Calculated properties

formula	space group	functional	remark	orientationally averaged effective hole mass (harmonic average) [m0]
Li2VBiO6	R3	mBJ	doubtful	1.942